Simulation summary

| Formula | Symmetry | Theory | Remark | Result |
|---|---|---|---|---|
| orthorhombic SiSe2 | Ibam | MACE-MPA-0+D3(BJ) (machine-learned potential) | - | volume of the conventional unit cell (Z = 4) 342.5 Å³ |
| LiMn2FeO4 | I-4 | r²SCAN+U | - | unit-cell volume (Z = 2) 193.1 Å³ |
| ZnCdSn2Sb4 | I-4 | DFT-PBEsol | - | cell volume (16 atoms) 521.6 Å³ |
| β-Mg3As2 | P-3m1 | DFT-PBE | - | cell volume 109.9 Å³; number of formula units Z 1 |
| Ba2HfMnO6 | Fm-3m | r²SCAN+rVV10 | not the ground state | unit cell volume (Z = 4) 516.9 Å³; volume per atom 12.92 Å³ |
| CsAlTe2 | C2/c | SevenNet-l3i5 (machine-learned potential) | - | unit cell volume 705.8 Å³; number of formula units Z 4; volume per atom 44.11 Å³ |
| PbTiO4 | Pca21 | r²SCAN+rVV10 | - | volume of the conventional unit cell 280.1 Å³; number of atoms in the cell 24 |
| cubic SrZrO3 | Pm-3m | PET-OMat-S (machine-learned potential) | - | volume of the conventional unit cell 72.69 Å³; number of atoms in the cell 5 |
| monoclinic Cu2GeS3 | - | r²SCANh | - | unit-cell volume (24 atoms) 438.2 Å³ |
| Ni6FeCo5 | Immm | DFT-PBEsol | - | unit cell volume (Z = 2) 255.2 Å³ |
| Ba2AlTaO6 | P4/mmm | PET-OMat-S (machine-learned potential) | - | cell volume 132.4 Å³; number of formula units Z 1 |
| Fe3TiO6 | Pna21 | r²SCAN+U | - | conventional cell volume 435.6 Å³; number of formula units Z 4 |
| BaRu2Sn | R-3m | SCAN+rVV10 | - | unit cell volume (hexagonal axes, 12 atoms) 314.9 Å³ |
| VB4 | Immm | PET-OMat-S (machine-learned potential) | - | cell volume 78.91 Å³; number of formula units Z 2 |
| Ca2PCl | R-3m | DFT-PBEsol | - | volume of the conventional unit cell (hexagonal axes) 295.6 Å³; number of atoms in the cell 12; volume per atom 24.64 Å³ |
| InAl4N2Sb3 | R3m | SOGGA11 | - | conventional cell volume (hexagonal axes, 30 atoms) 653.9 Å³; volume per atom 21.80 Å³ |
| U3Rh4Ge4 | I-43m | DFT (r2SCAN) | - | cell volume 433.0 Å³; number of formula units Z 2 |
| Fe3CoNi4 | P4/mmm | DFT-PBEsol | - | unit cell volume (Z = 1) 85.30 Å³ |
| orthorhombic GdNiO3 | - | MACE-MPA-0 (machine-learned potential) | - | unit-cell volume 225.7 Å³; number of atoms in the cell 20 |
| Fe4Ni | Fmmm | EAM (force field) | - | unit-cell volume 233.6 Å³; number of formula units Z 4 |
| Hf2N2O | I4/mmm | PBEsol+U | - | volume of the conventional unit cell 171.0 Å³; number of formula units Z 2 |
| Ba4SnS5 | R-3m | DFT (r2SCAN) | - | cell volume V (hexagonal axes, 30 atoms) 944.1 Å³ |
| Zn2SSe | F-43m | Stillinger-Weber (force field) | - | volume of the unit cell 1372 Å³; number of formula units Z 16 |
| Sc2Sn2O7 | Fd-3m | DFT-PBE | - | volume of the unit cell 1082 Å³; number of formula units Z 8 |